DFT results

We ran r²SCAN on a neutral O vacancy (2-fold site) in K2WO3S in C2/m (28-atom cell, from the pure elements) and found that its energy of formation is 5.28 eV. We ran HSE on a neutral H interstitial in CsHgAlF6 in P312, no. 149 (27-atom simulation cell, with respect to the elemental phases) (remark: doubtful: it includes the strain energy of another functional's geometry) and found that its energy of formation is 0.47 eV. When a neutral Ag interstitial in Au6AgSn in P-6m2, no. 187 (24-atom simulation cell, with respect to the elemental phases) is calculated with TM (remark: doubtful: it includes the strain energy of another functional's geometry), the energy of formation is 2.01 eV. We ran GGA-PBEsol on a neutral vacant P site in La4NP2Bi in Cmcm, no. 63 (32-atom simulation cell, with respect to the elemental phases) (remark: doubtful: it relaxed to a cell whose proportions differ from the given one's by over 8%) and found that its energy of formation is 3.49 eV. When a neutral In vacancy in In2Ti5N3 in R-3m (In-rich) is calculated with r²SCAN, the energy of formation is 1.72 eV. When a neutral vacant La site in LaNi2P2 in I4/mmm, no. 139 (La-rich conditions) is calculated with r²SCAN, the energy of formation is 4.42 eV. When a neutral vacant Si site in Sc3MnAl3Si2 in P-62m, no. 189 (Si-rich conditions) is calculated with r²SCAN, the energy of formation is 2.34 eV. When a neutral vacant Mo site in MoCuAl4 in I4/mmm, no. 139 (24-atom simulation cell, with respect to the elemental phases) is calculated with DFT-LDA, the energy of formation is 3.60 eV.